Crystal	Symmetry	Theory	Vibrational entropy at 50 K [J/(mol K)]	Vibrational entropy at 100 K [J/(mol K)]	Vibrational entropy at 200 K [J/(mol K)]	Vibrational entropy at 298 K [J/(mol K)]	Vibrational entropy at 600 K [J/(mol K)]	Vibrational entropy at 1000 K [J/(mol K)]
alpha-Ce(SO4)2·4H2O	-	r2SCAN+rVV10	32	99	223	334	593	826
MgCdO2	R-3m	r²SCAN	4.4	18.8	54.0	84.4	147.2	196.4
cubic Hf6Al2N	Fm-3m	r²SCAN	40.5	117.0	233.1	312.3	461.7	575.1
monoclinic Cs4IrO4	C2/m	r²SCAN	70.2	154.8	268.2	344.7	491.4	603.0
SrDy2O4	Pnma	r²SCAN	13.3	47.6	116.2	170.1	281.4	368.2
orthorhombic Ca4MgSi2N6	Fddd	r²SCAN	10	51	144	229	416	572
BaPdTeO6	P312	r²SCAN	17.1	52.2	120.6	180.0	312.3	421.2
trigonal ordered CdTe0.5Se0.5	P3m1	r2SCAN+rVV10	20.2	42.6	73.0	92.0	126.2	151.6